Calculated properties

[r²SCAN] tetragonal AgMgPO4 (space group I-4): bulk modulus = 74 GPa
[r²SCAN] tetragonal Sr3AlO4F (space group I4/mcm): bulk modulus = 100 GPa
[r²SCAN] trigonal Mn4FeGa3 (space group P-31m): bulk modulus = 101 GPa
[PET-OMAD-S+D3(BJ) (machine-learned potential)] rhombohedral Bi4SSe3Te2 (space group R3m): bulk modulus = 46 GPa
[r²SCAN] tetragonal Zr2Pt2AlBi (space group I-42d): bulk modulus = 135 GPa
[r²SCAN] ScHf2Zr4 (space group R-3m): bulk modulus = 91 GPa
[r²SCAN] rhombohedral Sc6ReO12 (space group R-3): bulk modulus = 179 GPa
[PET-OMAD-S (machine-learned potential)] triclinic Cs2ZrBr3Cl3 (space group P1): bulk modulus = 11 GPa
[PET-OMat-S (machine-learned potential)] hexagonal FeCuSi (space group P63/mmc) (remark: not the ground state): bulk modulus = 151 GPa
[r²SCAN] hexagonal HoZrPt (space group P-62m): bulk modulus = 112 GPa
[r²SCAN] orthorhombic Ca3YB24 (space group Cmmm): bulk modulus = 162 GPa
[r²SCAN] tetragonal Ca2RuIrSi2 (space group P-4m2): bulk modulus = 82 GPa
[r²SCAN] orthorhombic NdFeSi2 (space group Cmcm): bulk modulus = 104 GPa
[r²SCAN] rhombohedral GaRuF6 (space group R-3): bulk modulus = 47 GPa
[GGA-PBEsol] monoclinic Na2BiInSe4 (space group P2/m): bulk modulus = 39 GPa
[r²SCAN] SrAg2AuIn (space group Imm2): bulk modulus = 63 GPa
[r2SCAN+rVV10] monoclinic C14H12CoF2O6 (space group P21/c): bulk modulus = 18 GPa
[r²SCAN] hexagonal Sc2NbB6 (space group P6/mmm): bulk modulus = 231 GPa
[r²SCAN] tetragonal CaNi2GeSi (space group I4mm): bulk modulus = 104 GPa
[r²SCAN] Zr5FeRu4 (space group P4/mmm): bulk modulus = 179 GPa
[r2SCAN+rVV10] Sr3Al2Bi4 (space group C2/c): bulk modulus = 35 GPa
[r2SCAN+U] B-vanadium(V) oxide (space group C2/c): bulk modulus = 135 GPa [lab value: V2O5 (Pmmn): bulk modulus 50 GPa]
[GGA-PBEsol] Ta3W6Mo2 (space group C2/m): bulk modulus = 285 GPa
[r²SCAN] orthorhombic La3Pt4Sn4 (space group Immm): bulk modulus = 106 GPa